{"formula": "GeTaS2", "sg": "No. 194", "xc": "r²SCAN", "imaginary part of the dielectric constant due to interband transitions at 0.5 eV": 55, "imaginary part of the dielectric constant due to interband transitions at 0.75 eV": 11, "imaginary part of the dielectric constant due to interband transitions at 1 eV": 8.7, "imaginary part of the dielectric constant due to interband transitions at 1.25 eV": 10, "imaginary part of the dielectric constant due to interband transitions at 1.5 eV": 7.3, "imaginary part of the dielectric constant due to interband transitions at 2 eV": 14}